Calculated properties

Compound, Space group, Theory, Cell volume per atom [Å^3/atom]
HfTi5Mo2Ga4, C2/m, PET-OMAD-S (machine-learned potential), 16
tavorite-type LiAlPO4F, -, r²SCAN, 10